When Nb3Co4Ge4 (space group Immm) is calculated with SevenNet-0 (machine-learned potential), the cell volume is 311.7 Å³ and the number of atoms in the cell is 22.

We ran r2SCAN on hexagonal ScRuSi and found that its cell volume is 138.2 Å³ and its number of atoms in the cell is 9.

When trigonal Ga2InAlP4 (space group P3m1, no. 156) is calculated with LDA, the cell volume is 169.3 Å³ and the number of formula units Z is 1.

When monoclinic Pb2TiO(AsO4)2 (space group P21/c, no. 14) is calculated with HSE06, the cell volume is 770.0 Å³, the number of atoms in the cell is 56 and the volume per atom is 13.75 Å³.

We ran r2SCAN+rVV10 on orthorhombic USCl9 (space group P212121, no. 19) and found that its cell volume is 1234 Å³ and its number of atoms in the cell is 44.

When monoclinic Cd3Mn2ZnO6 (space group Cm, no. 8) is calculated with PET-OMat-S (machine-learned potential), the cell volume is 365.6 Å³ and the number of formula units Z is 2.

When rhombohedral KPt2Se3 (space group R-3m, no. 166) is calculated with LDA, the cell volume (hexagonal axes, Z = 6) is 867.4 Å³.

We ran PET-OMat-S (machine-learned potential) on monoclinic Ca8RhAg2 (space group C2/m, no. 12) and found that its cell volume (22 atoms) is 684.4 Å³ and its volume per atom is 31.11 Å³.